formula & space group & theory & result \\
\hline
Sn$_{2}$SbTe$_{4}$ & Cmmm, no. 65 & r²SCAN+rVV10 & resistivity times mean free path along worst axis 32.2 ×10⁻¹⁶ Ω m² \\
Ba2Sr3Si4 & P21/c & r2SCAN & resistivity times mean free path along worst axis 144 ×10⁻¹⁶ Ω m²; spin polarisation of current -15 % \\